Calculated properties

Q: What does r2SCAN give for the La-Mg-Sn compound La2Mg3Sn2 (C2/m, #12)?
A: The electric field gradient (EFG) Vzz at lanthanum nuclei is 8.49 ×10²¹ V/m², the La quadrupolar asymmetry parameter ηQ is 0.42, the abs(CQ) for La is 42.3 MHz, the frequency of the uppermost La NQR line is 8.89 MHz, the electric field gradient (EFG) Vzz at tin nuclei is 8.55 ×10²¹ V/m² and the Sn quadrupolar asymmetry parameter ηQ is 0.92.

Q: What does PBEsol give for the Fe-Rh-Be compound FeRhBe2 (Fm-3m, #225)?
A: The V/N is 9.8 Å3/atom.

Task: estimate the r2SCAN+rVV10 result for Fm-3m HfC(100) on P4/mmm NbRu(101), fit 3.
Answer: work per unit area to separate the interface into two free surfaces 3.41 J/m2, shortest distance across the interface 2.13 Å and contact potential difference Φ(HfC) − Φ(NbRu) -0.216 eV

Task: estimate the r2SCAN+U result for the magnesium iron chromium oxide MgFeCr4O8 (Cm, #8) (evaluated at temperature T = 300 K).
Answer: intragrain lattice thermal conductivity along a for a grain size of 100 nm 9.1 W/(m K), phonon thermal conductivity in the b direction inside one 100 nm grain 9.5 W/(m K) and intragrain lattice thermal conductivity along c for a grain size of 100 nm 9.5 W/(m K)

Q: What does r2SCAN give for KBS2O8 (P4/ncc, #130)?
A: The formation energy relative to the convex hull is 0.0 meV per atom, the cohesive energy per atom is 4.78 eV/atom and the volumetric mass density is 2.67 g cm⁻³.

Q: What does PET-OMat-S (machine-learned potential) give for Al8P2As4BiSb (I-42m, #121)?
A: The bulk modulus K is 64 GPa.

Q: What does r2SCAN give for the (101) surface of SrAuCd (Pnma)?
A: The specific surface energy is 0.64 J/m2.

Task: estimate the r2SCAN result for the calcium indium germanide Ca2InGe (Amm2, #38).
Answer: Ca 3d projected DOS at the Fermi level (states/eV per Ca atom) 0.19, In 5s projected DOS at the Fermi level (states/eV per In atom) 0.012, In 5p projected DOS at the Fermi level (states/eV per In atom) 0.31, Ge 4s projected DOS at the Fermi level (states/eV per Ge atom) 0.002 and Ge 4p projected DOS at the Fermi level (states/eV per Ge atom) 0.16

Task: estimate the r2SCAN result for Ba2Mg4Zn3Ga (P-4m2).
Answer: net magnetization 0.029 T and spin polarization at EF 3 %

Q: What does r2SCAN+rVV10 give for C24H16F4I2N2 (P-1)?
A: The band-gap shift per unit pressure is -44.1 meV/GPa, the calculated dE_g/d ln V is 0.52 eV, the calculated dE_g^dir/d ln V is 0.36 eV and the K is 11.8 GPa.

Q: What does r2SCAN give for the strontium manganese sulfide Sr2MnS3 (Pnma, #62)?
A: The second-order elastic constant C44 is 28.7 GPa, the second-order elastic constant C55 is 31.4 GPa and the second-order elastic constant C66 is 36.6 GPa.

Task: estimate the r2SCAN result for the barium tin oxide BaSn2O3 (C2/c, #15).
Answer: volumetric mass density 5.59 g cm⁻³, energy relative to competing phases 83 meV per atom and cohesive energy per atom 4.82 eV/atom

Q: What does r2SCAN+rVV10 give for the barium strontium bismuth phosphide Ba2Sr5Bi3P2 (I4/mmm, #139)?
A: The N(EF) is 0.36 per eV per atom.

Task: estimate the PBEsol+DMFT result for the Co-Cu-Ag compound Co6CuAg (Pmm2, #25) (P = 5 GPa).
Answer: largest local d moment surviving at long times in the paramagnet 1.276 Bohr magnetons, max. d-shell μ_inst 1.744 Bohr magnetons and quasiparticle mass renormalisation 3.180

Task: estimate the r2SCAN+rVV10 result for I4/mmm NbPd3(112) on R-3 ZnPtF6(01-12).
Answer: shortest distance across the interface 1.92 Å and interfacial dipole energy -2.54 eV

Q: What does r2SCAN+rVV10 give for C16H28Cl2N4PdS2 (P-1, #2)?
A: The abs(CQ) for Cl is 35.7 MHz and the frequency of the uppermost Cl NQR line is 17.9 MHz.

Q: What does r2SCAN give for the beryllium arsenide BeAs2 (C2/c, #15)?
A: The lattice dilation term of the bandgap temperature coefficient at 300 K is -0.01 meV/K, the zero-point lattice expansion (ZPLE) contribution to the band gap ZPR is -4 meV and the thermal expansion (TE) correction to the static-lattice bandgap at 300 K is -6 meV.

Q: What does mBEEF give for the Mn-Rh-In compound Mn2RhIn (F-43m, #216) (remark: not the ground state)?
A: The calculated VBM–CBM gap is 0.00 eV.

Q: What does HSE06 give for Li2SiO3 (Cmc21, #36) (temperature: 300)?
A: The highest principal lattice thermal conductivity at 300 K from the Peierls–Boltzmann equation with the HSE06 hybrid functional is 14.11 W/(m K), the isotopically pure mean κL at 300 K (HSE06, BTE) is 11.70 W/(m K), the fraction of the scattering of heat-carrying phonons arising from four-phonon (4ph) processes in an HSE06 Boltzmann transport calculation at 300 K is 7.6 %, the phonon mean free path at 50% cumulative lattice thermal conductivity at 300 K (BTE, HSE06) is 40.4 nm, the lattice thermal conductivity along the a axis at 300 K from the Boltzmann transport equation with HSE06 is 9.64 W/(m K) and the HSE06 phonon thermal conductivity in the b direction at 300 K from Boltzmann transport theory is 10.89 W/(m K).

Task: estimate the BLYP result for the lead germanide PbGe3 (P-4m2, #115) (-1% biaxial strain parallel to (110)).
Answer: calculated VBM–CBM gap 0.00 eV

Task: estimate the r2SCAN result for LaOBr (P4/nmm, #129).
Answer: CBM effective mass 0.88 mₑ

Task: estimate the r2SCAN+rVV10 result for C5H8N6O (P21/c, #14).
Answer: mean atoms-in-molecules (AIM) basin volume for C 8.0 Å3, mean atoms-in-molecules (AIM) basin volume for H 2.9 Å3, mean atoms-in-molecules (AIM) basin volume for O 17.0 Å3 and mean atoms-in-molecules (AIM) basin volume for N 18.0 Å3

Task: estimate the GAM result for AgBC4N4 (P-43m, #215) ((001) in-plane biaxial strain of +1.6%, no out-of-plane cell relaxation).
Answer: calculated minimum direct energy gap 4.827 eV

Q: What does r2SCAN give for the copper lead germanide Cu4Pb3Ge (I4/mmm, #139)?
A: The V/N is 19.5 Å3/atom.

Q: What does r2SCAN give for the Hf-Co-Cu compound Hf2CoCu (Fm-3m, #225)?
A: The position of the reflectivity dip is 390 nm and the minimum reflectance of the dip is 40 %.

Q: What does r2SCAN+SOC give for La2CrAl3 (R-3m)?
A: The magnetocrystalline anisotropy constant is 0.35 MJ/m³ and the magnetocrystalline energy is 0.29 meV per magnetic atom.

Task: estimate the r2SCAN+rVV10 result for the thallium thulium protactinium selenide Tl2Tm2PaSe6 (C2/m, #12).
Answer: splitting between the top valence band and the next same-spin band 1.16 eV and magnitude of the VBM offset between spin channels 1.08 eV

Task: estimate the PBEsol result for Ge2HgS2Te (P-3m1, #164).
Answer: calculated VBM–CBM gap 0.00 eV

Q: What does r2SCAN give for a (100)-oriented surface of Nb-W-Mo compound Nb4WMo3 (P4/mmm, #123) (top layer WMo3, then 4 Nb)?
A: The E_vac − EF is 3.98 eV.

Q: What does r2SCAN give for FeAsP (P21/c) (at 300 K)?
A: The ω at 50% κph accumulation is 111 cm⁻¹ and the ω at 90% κph accumulation is 220 cm⁻¹.

Q: What does r2SCAN+rVV10 give for HfSe2(0001) covered by ZnO(0001)B, fit 2?
A: The work per unit area to separate the interface into two free surfaces is 0.627 J/m2 and the shortest distance across the interface is 2.39 Å.

Task: estimate the HSE06 result for the lanthanum iron aluminum sulfide La3FeAlS7 (P63, #173).
Answer: clamped-ion dielectric permittivity ε(∞) 6.14, real part of the refractive index 2.48, birefringence δ 0.003, sub-bandgap reflectance 0.181 and optical polarizability 41.3 Å³ per formula unit